Pd2AgAl in P4/mmm / PET-OMAD-S (machine-learned potential) / shear modulus (Hill average): 54.04 GPa / Young's modulus (Hill average): 144.5 GPa / elastic constant C11: 218.9 GPa / elastic constant C12: 97.35 GPa / elastic constant C13: 127.7 GPa / elastic constant C33: 184.3 GPa